DFT results

Q: What does HSE06 give for Al3GaIn3P7 (R3m) (biaxial ε∥ = +1%, (0001) plane)?
A: The unit cell dimension a is 4.034 Å, the cell length c is 68.31 Å, the crystal density is 3.684 g/cm³, the average nearest-neighbor distance ⟨dNN⟩ is 2.415 Å, the shortest center-to-vertex distance in the P coordination polyhedron is 2.356 Å and the distance from phosphorus to the furthest atom in its first coordination sphere is 2.558 Å.

Q: What does r²SCAN give for CmHSe (P-6m2)?
A: The ΔE to next VB (same spin) is 0.51 eV.

Q: What does r2SCAN+rVV10 give for a-Ge48S37Se15 (remark: a learned potential made the glass; its conductivities tend to be high)?
A: The κ_min (Cahill-Pohl, 300 K) is 0.42 W/m-K, the high-temperature minimum thermal conductivity (Cahill model) is 0.44 W/m-K, the longitudinal speed of sound is 3.15 km/s and the transverse acoustic velocity is 1.77 km/s.

Q: What does r2SCAN+rVV10 give for Bi3TiLa (Pbcm)?
A: The worst-axis ρ0λ is 180 ×10⁻¹⁶ Ω m².

Task: estimate the r2SCAN+SOC result for holes in RbVO2(SeO4)·3H2O (P21) (remark: The holes are so heavy that they may hop rather than move in bands, which the calculation assumes).
Answer: thermoelectric power (TEP) at 300 K with doping of 1e+18 per cubic centimetre 765 μV/K, thermoelectric power (TEP) at 300 K with doping of 1e+19 per cubic centimetre 567 μV/K, thermoelectric power (TEP) at 300 K with doping of 1e+20 per cubic centimetre 368 μV/K and thermoelectric power (TEP) at 300 K with doping of 1e+21 per cubic centimetre 163 μV/K

Task: estimate the HSE12s result for InSn (P4/mmm) (1 + 1 superlattice).
Answer: calculated band gap Eg 0.00 eV
In experiments on InSn (phase not stated), the band gap is 0 eV (a metal, no gap).

Task: estimate the r²SCAN result for Ca8H2As4O (I4/mmm).
Answer: mean net atomic charge of Ca from Bader analysis 1.42 e, mean net atomic charge of H from Bader analysis -0.78 e, mean net atomic charge of As from Bader analysis -2.07 e and mean net atomic charge of O from Bader analysis -1.53 e

Task: estimate the r²SCAN result for GeTa2O6 (C2/c).
Answer: crystal density 7.77 g/cm³ and atomisation energy per atom 6.78 eV/atom

Task: estimate the GW (G0W0 from PBE) result for AlBAs2 (P-4m2).
Answer: calculated band gap Eg 1.23 eV

Task: estimate the r²SCAN result for ZnSeO3 (P21/c).
Answer: CBM effective mass 1.10 mₑ

Q: What does r²SCAN give for the 193Ir Mössbauer spectrum of Y2Ir2Sn (Immm)?
A: The Ir Mössbauer isomer shift with respect to iridium metal is 1.10 mm/s.

Task: estimate the B3LYP result for Cu3Na3As2Se2S6 (P1).
Answer: calculated smallest direct gap 2.157 eV